DFT results

We ran r2SCAN on alpha-NiMoO4 in C2/m and found that its cell volume (48 atoms) is 582.7 Å³ and its volume per atom is 12.14 Å³.
We ran PBEsol on ZnSnSSe in R3m and found that its unit-cell volume (hexagonal axes) is 286.9 Å³, its number of formula units Z is 3 and its volume per atom is 23.91 Å³.
We ran PBEsol on AlAgS2 in P3m1 and found that its unit cell volume is 71.47 Å³ and its number of atoms in the cell is 4.
When CuRuRhTa in F-43m is calculated with WC, the unit cell volume is 226.1 Å³, the number of formula units Z is 4 and the volume per atom is 14.13 Å³.
When CoIrBaB2 in I-4m2 is calculated with r²SCAN+rVV10, the cell volume (10 atoms) is 162.5 Å³ and the volume per atom is 16.25 Å³.
When BiNiO(AsO4) in P-1 is calculated with r2SCAN, the volume of the conventional unit cell (16 atoms) is 208.2 Å³.
When AlZnY2 in Fm-3m is calculated with vdW-DF-cx, the volume of the unit cell is 358.9 Å³ and the number of atoms in the cell is 16.
We ran MACE-MPA-0 (machine-learned potential) on MoHfO4 in Cmmm and found that its cell volume (12 atoms) is 151.1 Å³.
When TaBaO3 in Pm-3m is calculated with r2SCAN, the unit cell volume (Z = 1) is 68.70 Å³ and the volume per atom is 13.74 Å³.
We ran PBEsol on Al2Li2SSe3 in C2 and found that its conventional cell volume (16 atoms) is 352.1 Å³ and its volume per atom is 22.00 Å³.
When AlInP2 in P3m1 is calculated with PBEsol, the volume of the conventional unit cell is 91.23 Å³ and the number of formula units Z is 1.
We ran PBEsol on NiVSi in F-43m and found that its unit-cell volume is 159.3 Å³, its number of atoms in the cell is 12 and its volume per atom is 13.27 Å³.
When Cu3AuO8 in Amm2 is calculated with PBE, the unit-cell volume (24 atoms) is 292.9 Å³ and the volume per atom is 12.20 Å³.
When tetragonal BaO2 in I4/mmm is calculated with HSE06, the unit-cell volume is 99.17 Å³ and the number of atoms in the cell is 6.
When cubic perovskite TaNaO3 is calculated with LDA, the unit cell volume is 59.35 Å³ and the number of formula units Z is 1.
We ran WC on TaWCSi in P3m1 and found that its cell volume (4 atoms) is 52.28 Å³.